1. Gd3GaO (space group Pm-3m), -2.4% uniaxial strain along [001]: DFT-PBEsol (remark: not the ground state) DOS within ~0.2 eV of EF 0.978 states/eV per atom, spin polarization near the Fermi level -49.42 %, largest local magnetic moment (spin contribution) 6.898 Bohr magnetons, strain energy Es 6.224 meV/atom, uniaxial stress (tension positive) -4.162 GPa
2. hexagonal CrSn2 (space group P6222), (0001) in-plane biaxial strain of +0.75%: DFT-r2SCAN DOS within ~0.2 eV of EF 0.583 states/eV per atom, spin polarization near the Fermi level -2.06 %, largest local magnetic moment (spin contribution) 3.930 Bohr magnetons
3. cubic CoIr3 (space group Pm-3m), (001) in-plane biaxial strain of -1.2%: PBEsol+SOC DOS within ~0.2 eV of EF 1.350 states/eV per atom, mean Fermi speed 3.780 10⁵ m/s
4. SrIrGaO6 (space group P312): DFT (LDA) (remark: doubtful: the average over energy may be far from the value at the Fermi level itself, and can even change the other way) DOS within ~0.2 eV of EF 0.679 states/eV per atom
5. TiIn, slab cut parallel to the (001) plane, thickness ≈ 10 Å, indexed as {10-10} in the underlying hexagonal cell, Au substituted for the outermost In: DFT-HSE06 (remark: doubtful: the run may have ended in a false, metastable or unconverged electronic or spin state) DOS within ~0.2 eV of EF 0.336 states/eV per atom, spin polarization near the Fermi level -17.06 %, largest local magnetic moment (spin contribution) 1.721 Bohr magnetons
6. trigonal Sn2ZrS4Te2 (space group P3m1): vdW-DF3-opt2 DOS within ~0.2 eV of EF 0.248 states/eV per atom
7. orthorhombic CaIr2B2 (space group Fddd), lattice fixed to that of SrIr2B2: DFT-r2SCAN DOS within ~0.2 eV of EF 0.156 states/eV per atom
8. Hf2InC (space group R3m): HSE03 DOS within ~0.2 eV of EF 0.198 states/eV per atom, mean Fermi speed 7.157 10⁵ m/s
9. ZrTi5Ga2N2 (space group Amm2): DFT-HSE06 DOS within ~0.2 eV of EF 0.398 states/eV per atom
10. monoclinic HfZrI4Cl2 (space group C2), (001) in-plane biaxial strain of -1%: DFT-r2SCAN (remark: doubtful) DOS within ~0.2 eV of EF 0.320 states/eV per atom
11. rhombohedral Ag2Al3 (space group R-3m), (10-11) face, 7.6 Å thick film: DFT-HSE06 DOS within ~0.2 eV of EF 0.212 states/eV per atom
12. TiZr3 (space group Pmm2): WC DOS within ~0.2 eV of EF 1.158 states/eV per atom
13. In2Ga2Sb3As (space group P3m1): r2SCAN+rVV10 DOS within ~0.2 eV of EF 0.062 states/eV per atom
14. tetragonal Hf2Ti2N3 (space group I4/mmm): optB86b-vdW DOS within ~0.2 eV of EF 0.586 states/eV per atom
15. Zr5Ir4Co (space group P4/mmm): DFT-r2SCAN DOS within ~0.2 eV of EF 0.731 states/eV per atom, spin polarization near the Fermi level 3.38 %, largest local magnetic moment (spin contribution) 1.444 Bohr magnetons
16. ZrIrCuIn (space group F-43m): DFT-HSE06 DOS within ~0.2 eV of EF 0.613 states/eV per atom, mean Fermi speed 4.536 10⁵ m/s, G_VRH 47.32 GPa, VRH-averaged elastic modulus E 129.5 GPa, single-crystal elastic constant C11 196.4 GPa, single-crystal elastic constant C12 147.8 GPa
17. SnPtGe (space group F-43m): optB88-vdW DOS within ~0.2 eV of EF 0.431 states/eV per atom, mean Fermi speed 8.139 10⁵ m/s, G_VRH 12.87 GPa, VRH-averaged elastic modulus E 36.84 GPa, single-crystal elastic constant C11 122.4 GPa, single-crystal elastic constant C12 71.85 GPa
18. orthorhombic TaNbMo2 (space group Pmmm), (010) in-plane biaxial strain of -1%: SOGGA DOS within ~0.2 eV of EF 0.636 states/eV per atom, mean Fermi speed 7.114 10⁵ m/s, strain energy Es 3.614 meV/atom, mean in-plane normal stress in the tension-positive convention -3.543 GPa
19. tetragonal Mg2AuAg (space group P4/mmm): DFT-r2SCAN DOS within ~0.2 eV of EF 0.267 states/eV per atom, mean Fermi speed 12.42 10⁵ m/s, directionally averaged bare plasma frequency 8.335 eV, unscreened plasma frequency along c 8.309 eV, orientation-averaged ρλ product 9.548 10⁻¹⁶ Ω m², resistivity–mean free path product in the basal plane 9.624 10⁻¹⁶ Ω m²
20. tetragonal MoGeP (space group P4/nmm): DFT (LDA) DOS within ~0.2 eV of EF 0.778 states/eV per atom
21. tetragonal Zr2RuPd (space group P4/mmm), (1 1 0) face, 9.1 Å thick film: WC DOS within ~0.2 eV of EF 0.848 states/eV per atom
22. CaAu3Si (space group I4mm): DFT (LDA) DOS within ~0.2 eV of EF 0.361 states/eV per atom
23. cubic NbFe4Pd (space group F-43m): DFT-PBEsol DOS within ~0.2 eV of EF 1.022 states/eV per atom, spin polarization near the Fermi level -23.54 %, G_VRH 116.6 GPa, VRH-averaged elastic modulus E 297.4 GPa, single-crystal elastic constant C11 350.6 GPa, single-crystal elastic constant C12 156.1 GPa
24. Ga2AlPSb2 (space group P3m1), +0.75% uniaxial strain along [1-100]: DFT (LDA) DOS within ~0.2 eV of EF 0.049 states/eV per atom
25. TiSe3 (space group Cmcm), on the lattice of TiS3: HSE06+D3(BJ) DOS within ~0.2 eV of EF 0.147 states/eV per atom
26. tetragonal GdScSi (space group I4/mmm), (001) in-plane biaxial strain of +3%: DFT-PBEsol DOS within ~0.2 eV of EF 0.904 states/eV per atom, spin polarization near the Fermi level 12.48 %, largest local magnetic moment (spin contribution) 6.979 Bohr magnetons, strain energy Es 18.06 meV/atom, mean in-plane normal stress in the tension-positive convention 4.203 GPa
27. CrMn2Ni (space group Fm-3m): DFT-PBEsol (remark: doubtful) DOS within ~0.2 eV of EF 1.123 states/eV per atom, mean Fermi speed 1.962 10⁵ m/s, spin polarization near the Fermi level -55.73 %, G_VRH 54.71 GPa, VRH-averaged elastic modulus E 149.1 GPa, single-crystal elastic constant C11 200.1 GPa
28. ScVSb (space group I4/mmm): HISS+SOC DOS within ~0.2 eV of EF 0.471 states/eV per atom
29. L10 VIr, strained +1.8% in shear between [110] and [001]: DFT-r2SCAN DOS within ~0.2 eV of EF 1.033 states/eV per atom, mean Fermi speed 4.562 10⁵ m/s, strain energy Es 2.240 meV/atom, shear stress component 2.891 GPa
30. hexagonal NbPt3 (space group P63/mmc): DFT-r2SCAN DOS within ~0.2 eV of EF 0.578 states/eV per atom
31. orthorhombic Cr2PdB2 (space group Immm): r2SCAN-L (remark: not the ground state; doubtful) DOS within ~0.2 eV of EF 0.673 states/eV per atom
32. cubic Ti3In (space group Fm-3m): PBEsol+SOC DOS within ~0.2 eV of EF 1.369 states/eV per atom, largest local magnetic moment (spin contribution) 0.868 Bohr magnetons, largest magnitude of the atomic orbital moment μL 0.013 Bohr magnetons